First-principles data

1. tetragonal LiBaZr₂F₁₁ (I4/m, tetragonal), p-type conduction: r²SCAN with spin–orbit coupling (remark: The holes are so heavy that they may hop rather than move in bands, which the calculation assumes) thermopower at 900 K for a doping level of 1e+18 cm⁻³ 821 μV K⁻¹, thermopower at 900 K for a doping level of 1e+19 cm⁻³ 623 μV K⁻¹, thermopower at 900 K for a doping level of 1e+20 cm⁻³ 424 μV K⁻¹, thermopower at 900 K for a doping level of 1e+21 cm⁻³ 226 μV K⁻¹
2. cubic sodium hexafluorophosphate (Fm3̄m, cubic), mobile electrons: r²SCAN with spin–orbit coupling thermopower at 900 K for a doping level of 1e+18 cm⁻³ -581 μV K⁻¹, thermopower at 900 K for a doping level of 1e+19 cm⁻³ -384 μV K⁻¹, thermopower at 900 K for a doping level of 1e+20 cm⁻³ -195 μV K⁻¹
3. tetragonal MgIn₂SnAs₄ (I4̄2m, tetragonal), p-type conduction: r²SCAN with spin–orbit coupling (remark: The undoped crystal's own electrons and holes change the coefficient by 10 μV/K or more up to 10¹⁸ per cm³ at 600 K and up to 10¹⁹ at 900 K, and the second set's often at heavier doping and lower temperature too. Those values hang on the gap, and on giving electrons and holes the same relaxation time. r2SCAN usually makes a gap too narrow. HSE06 gives these bands a gap of 0.85 eV) thermopower at 900 K for a doping level of 1e+18 cm⁻³ 95 μV K⁻¹, thermopower at 900 K for a doping level of 1e+19 cm⁻³ 445 μV K⁻¹, thermopower at 900 K for a doping level of 1e+20 cm⁻³ 271 μV K⁻¹, thermopower at 900 K for a doping level of 1e+21 cm⁻³ 120 μV K⁻¹
4. orthorhombic Ag₂SnSeS₂ (Cmc2₁, orthorhombic), mobile electrons: r²SCAN with spin–orbit coupling (remark: The undoped crystal's own electrons and holes change the coefficient by 10 μV/K or more up to 10¹⁸ per cm³ at 600 K and up to 10¹⁹ at 900 K, and the second set's often at heavier doping and lower temperature too. Those values hang on the gap, and on giving electrons and holes the same relaxation time. r2SCAN usually makes a gap too narrow. HSE06 gives these bands a gap of 1.04 eV) thermopower at 900 K for a doping level of 1e+18 cm⁻³ -196 μV K⁻¹, thermopower at 900 K for a doping level of 1e+19 cm⁻³ -179 μV K⁻¹, thermopower at 900 K for a doping level of 1e+20 cm⁻³ -76 μV K⁻¹
5. cubic NbIrSn (F4̄3m, cubic), mobile electrons: r²SCAN with spin–orbit coupling (remark: The undoped crystal's own electrons and holes change the coefficient by 10 μV/K or more up to 10¹⁸ per cm³ at 900 K, and the second set's often at heavier doping and lower temperature too. Those values hang on the gap, and on giving electrons and holes the same relaxation time. HSE06 gives these bands a gap of 1.24 eV) thermopower at 900 K for a doping level of 1e+18 cm⁻³ -338 μV K⁻¹, thermopower at 900 K for a doping level of 1e+19 cm⁻³ -387 μV K⁻¹, thermopower at 900 K for a doping level of 1e+20 cm⁻³ -211 μV K⁻¹, thermopower at 900 K for a doping level of 1e+21 cm⁻³ -91 μV K⁻¹
6. monoclinic Bi₄Se₅S (C2/m, monoclinic), p-type conduction: HSE06 with spin–orbit coupling thermopower at 900 K for a doping level of 1e+18 cm⁻³ -105 μV K⁻¹, thermopower at 900 K for a doping level of 1e+19 cm⁻³ -98 μV K⁻¹, thermopower at 900 K for a doping level of 1e+20 cm⁻³ -9 μV K⁻¹, thermopower at 900 K for a doping level of 1e+21 cm⁻³ 138 μV K⁻¹
7. rhombohedral ZnSnSbAs (R3m, rhombohedral), p-type conduction: r²SCAN with spin–orbit coupling (remark: The undoped crystal's own electrons and holes change the coefficient by 10 μV/K or more up to 10¹⁹ per cm³ at 300 K, up to 10²⁰ at 600 K and up to 10²⁰ at 900 K, and the second set's often at heavier doping and lower temperature too. Those values, of which some even have their sign reversed, hang on the overlap, and on giving electrons and holes the same relaxation time. r2SCAN can close a real gap. HSE06 gives these bands a gap of 0.24 eV) thermopower at 900 K for a doping level of 1e+18 cm⁻³ -58 μV K⁻¹, thermopower at 900 K for a doping level of 1e+19 cm⁻³ -36 μV K⁻¹, thermopower at 900 K for a doping level of 1e+20 cm⁻³ 116 μV K⁻¹
8. monoclinic Ba₃Al₂P₄ (C2/c, monoclinic), p-type conduction: HSE06 with spin–orbit coupling thermopower at 900 K for a doping level of 1e+18 cm⁻³ 667 μV K⁻¹, thermopower at 900 K for a doping level of 1e+19 cm⁻³ 469 μV K⁻¹, thermopower at 900 K for a doping level of 1e+20 cm⁻³ 277 μV K⁻¹, thermopower at 900 K for a doping level of 1e+21 cm⁻³ 120 μV K⁻¹
9. vacancy-ordered double perovskite rubidium hexabromotitanate(IV), mobile electrons: r²SCAN with spin–orbit coupling (remark: The undoped crystal's own electrons and holes change the coefficient by 10 μV/K or more up to 10¹⁸ per cm³ at 900 K, and the second set's often at heavier doping and lower temperature too. Those values hang on the gap, and on giving electrons and holes the same relaxation time. r2SCAN usually makes a gap too narrow. HSE06 gives these bands a gap of 2.51 eV) thermopower at 900 K for a doping level of 1e+18 cm⁻³ -803 μV K⁻¹, thermopower at 900 K for a doping level of 1e+19 cm⁻³ -620 μV K⁻¹, thermopower at 900 K for a doping level of 1e+20 cm⁻³ -422 μV K⁻¹, thermopower at 900 K for a doping level of 1e+21 cm⁻³ -223 μV K⁻¹
10. sillenite-type Bi₁₂TiO₂₀, mobile electrons: HSE06 with spin–orbit coupling thermopower at 900 K for a doping level of 1e+18 cm⁻³ -678 μV K⁻¹, thermopower at 900 K for a doping level of 1e+19 cm⁻³ -480 μV K⁻¹, thermopower at 900 K for a doping level of 1e+20 cm⁻³ -284 μV K⁻¹, thermopower at 900 K for a doping level of 1e+21 cm⁻³ -102 μV K⁻¹
11. orthorhombic tungsten dioxydifluoride (Pmc2₁, orthorhombic), p-type conduction: HSE06 with spin–orbit coupling thermopower at 900 K for a doping level of 1e+18 cm⁻³ 715 μV K⁻¹, thermopower at 900 K for a doping level of 1e+19 cm⁻³ 517 μV K⁻¹, thermopower at 900 K for a doping level of 1e+20 cm⁻³ 318 μV K⁻¹, thermopower at 900 K for a doping level of 1e+21 cm⁻³ 122 μV K⁻¹
12. CdZn7Se8 (F-43m), electrons: r²SCAN with spin–orbit coupling thermopower at 900 K for a doping level of 1e+18 cm⁻³ -375 μV K⁻¹, thermopower at 900 K for a doping level of 1e+19 cm⁻³ -190 μV K⁻¹, thermopower at 900 K for a doping level of 1e+20 cm⁻³ -65 μV K⁻¹
13. orthorhombic Ca₃CrN₄ (Pnma, orthorhombic), p-type conduction: r²SCAN with spin–orbit coupling thermopower at 900 K for a doping level of 1e+18 cm⁻³ 734 μV K⁻¹, thermopower at 900 K for a doping level of 1e+19 cm⁻³ 535 μV K⁻¹, thermopower at 900 K for a doping level of 1e+20 cm⁻³ 338 μV K⁻¹, thermopower at 900 K for a doping level of 1e+21 cm⁻³ 152 μV K⁻¹
14. Sr4CaF10 (I4/m), holes: r²SCAN with spin–orbit coupling thermopower at 900 K for a doping level of 1e+18 cm⁻³ 943 μV K⁻¹, thermopower at 900 K for a doping level of 1e+19 cm⁻³ 745 μV K⁻¹, thermopower at 900 K for a doping level of 1e+20 cm⁻³ 547 μV K⁻¹, thermopower at 900 K for a doping level of 1e+21 cm⁻³ 351 μV K⁻¹
15. InCl3 (C2/m), electrons: HSE06 with spin–orbit coupling thermopower at 900 K for a doping level of 1e+18 cm⁻³ -568 μV K⁻¹, thermopower at 900 K for a doping level of 1e+19 cm⁻³ -371 μV K⁻¹, thermopower at 900 K for a doping level of 1e+20 cm⁻³ -192 μV K⁻¹, thermopower at 900 K for a doping level of 1e+21 cm⁻³ -89 μV K⁻¹
16. rhombohedral LaInPO (R3̄m, rhombohedral), p-type conduction: r²SCAN with spin–orbit coupling thermopower at 900 K for a doping level of 1e+18 cm⁻³ 722 μV K⁻¹, thermopower at 900 K for a doping level of 1e+19 cm⁻³ 523 μV K⁻¹, thermopower at 900 K for a doping level of 1e+20 cm⁻³ 326 μV K⁻¹, thermopower at 900 K for a doping level of 1e+21 cm⁻³ 140 μV K⁻¹
17. Sr3Ga2N4 (C2/c), electrons: r²SCAN with spin–orbit coupling thermopower at 900 K for a doping level of 1e+18 cm⁻³ -469 μV K⁻¹, thermopower at 900 K for a doping level of 1e+19 cm⁻³ -276 μV K⁻¹, thermopower at 900 K for a doping level of 1e+20 cm⁻³ -122 μV K⁻¹
18. tetragonal Cd₂TeSe (P4̄m2, tetragonal), mobile electrons: HSE06 with spin–orbit coupling thermopower at 900 K for a doping level of 1e+18 cm⁻³ -356 μV K⁻¹, thermopower at 900 K for a doping level of 1e+19 cm⁻³ -175 μV K⁻¹
19. tetragonal LiErO₂, p-type conduction: r²SCAN with spin–orbit coupling thermopower at 900 K for a doping level of 1e+18 cm⁻³ 828 μV K⁻¹, thermopower at 900 K for a doping level of 1e+19 cm⁻³ 630 μV K⁻¹, thermopower at 900 K for a doping level of 1e+20 cm⁻³ 431 μV K⁻¹, thermopower at 900 K for a doping level of 1e+21 cm⁻³ 233 μV K⁻¹
20. trigonal Mo₂Se₃S (P3m1, trigonal), mobile electrons: r²SCAN with spin–orbit coupling (remark: The undoped crystal's own electrons and holes change the coefficient by 10 μV/K or more up to 10¹⁹ per cm³ at 900 K, and the second set's often at heavier doping and lower temperature too. Those values hang on the gap, and on giving electrons and holes the same relaxation time. r2SCAN usually makes a gap too narrow. HSE06 gives these bands a gap of 1.19 eV) thermopower at 900 K for a doping level of 1e+18 cm⁻³ -348 μV K⁻¹, thermopower at 900 K for a doping level of 1e+19 cm⁻³ -517 μV K⁻¹, thermopower at 900 K for a doping level of 1e+20 cm⁻³ -334 μV K⁻¹, thermopower at 900 K for a doping level of 1e+21 cm⁻³ -153 μV K⁻¹
21. monoclinic SbO(AsO₄) (C2/c, monoclinic), mobile electrons: HSE06 with spin–orbit coupling thermopower at 900 K for a doping level of 1e+18 cm⁻³ -529 μV K⁻¹, thermopower at 900 K for a doping level of 1e+19 cm⁻³ -332 μV K⁻¹, thermopower at 900 K for a doping level of 1e+20 cm⁻³ -152 μV K⁻¹
22. orthorhombic aluminium orthovanadate (Cmcm, orthorhombic), p-type conduction: r²SCAN with spin–orbit coupling thermopower at 900 K for a doping level of 1e+18 cm⁻³ 765 μV K⁻¹, thermopower at 900 K for a doping level of 1e+19 cm⁻³ 567 μV K⁻¹, thermopower at 900 K for a doping level of 1e+20 cm⁻³ 370 μV K⁻¹, thermopower at 900 K for a doping level of 1e+21 cm⁻³ 187 μV K⁻¹
23. tetragonal Mg₂SeS (P4̄m2, tetragonal), mobile electrons: r²SCAN with spin–orbit coupling thermopower at 900 K for a doping level of 1e+18 cm⁻³ -486 μV K⁻¹, thermopower at 900 K for a doping level of 1e+19 cm⁻³ -293 μV K⁻¹, thermopower at 900 K for a doping level of 1e+20 cm⁻³ -138 μV K⁻¹
24. argyrodite Li₆O(PO₄)Cl, p-type conduction: HSE06 with spin–orbit coupling (remark: The holes are so heavy that they may hop rather than move in bands, which the calculation assumes) thermopower at 900 K for a doping level of 1e+18 cm⁻³ 971 μV K⁻¹, thermopower at 900 K for a doping level of 1e+19 cm⁻³ 773 μV K⁻¹, thermopower at 900 K for a doping level of 1e+20 cm⁻³ 574 μV K⁻¹, thermopower at 900 K for a doping level of 1e+21 cm⁻³ 377 μV K⁻¹